GaMoVTi in F-43m, #216
functional: r2SCAN
E_f: -0.29 eV per atom